* Ca5Rh2Sb in I4/mcm: r2SCAN ΔE_hull 0.0 meV/atom, E_coh 3.62 eV atom⁻¹, DOS(E_F) 0.44 per eV per atom, bare Sommerfeld coefficient 8.24 mJ/(mol K²), ρ_calc 4.07 g/cc, formation enthalpy with spin-orbit coupling -0.635 eV atom⁻¹
* Ni₃Rh₂ in Immm, -1.5% (100) biaxial strain: PBEsol+DMFT Sommerfeld coefficient 34.190 mJ/(mol K²)